formula  symmetry  system  theory  remark  result
hexagonal In6Ga2Mn  P-62m  -  GGA-PBEsol  doubtful: it relaxed to a cell whose proportions differ from the given one's by over 8%  lowest optical phonon at the zone centre (negative if imaginary) 40.42 cm⁻¹
hexagonal tantalum diboride  -  -  PET-MAD-S 1.6 (machine-learned potential)  -  lowest optical phonon at the zone centre (negative if imaginary) 419.6 cm⁻¹
MgSbO3  R-3  -  SevenNet-0 (machine-learned potential)  -  lowest optical phonon at the zone centre (negative if imaginary) 106.2 cm⁻¹
trigonal ordered In0.25Ga0.75P  P3m1  -  r²SCAN  -  lowest optical phonon at the zone centre (negative if imaginary) 54.28 cm⁻¹
orthorhombic ordered W0.25Mo0.75  Cmmm  -  GAM  -  lowest optical phonon at the zone centre (negative if imaginary) 115.7 cm⁻¹
rhombohedral Al2Ga4InP7  R3m  -  GGA-PBEsol  -  lowest optical phonon at the zone centre (negative if imaginary) 40.78 cm⁻¹
rhombohedral LuCsTe2  R-3m  -  r²SCAN  -  lowest optical phonon at the zone centre (negative if imaginary) 50.05 cm⁻¹; mean electronic relative permittivity 5.889; long-wavelength refractive index (mean over directions) 2.427; birefringence (extraordinary less ordinary index) -0.271
tetragonal ordered Rb0.5K1.5O  P-4m2  -  PET-OMAD-S (machine-learned potential)  -  lowest optical phonon at the zone centre (negative if imaginary) 38.39 cm⁻¹
wurtzite cadmium oxide  -  -  MACE-MPA-0 (machine-learned potential)  -  lowest optical phonon at the zone centre (negative if imaginary) 55.13 cm⁻¹
monoclinic BiZnS2I  C2/m  -  GGA-PBEsol  -  lowest optical phonon at the zone centre (negative if imaginary) -66.48 cm⁻¹; mean electronic relative permittivity 10.96; long-wavelength refractive index (mean over directions) 3.311
BaWF6  Fm-3m  -2% uniaxial strain along [001]  GGA-PBEsol  -  lowest optical phonon at the zone centre (negative if imaginary) -33.55 cm⁻¹
orthorhombic Pt2Mo  Immm  -1% [010] uniaxial strain  r²SCAN  -  lowest optical phonon at the zone centre (negative if imaginary) 110.6 cm⁻¹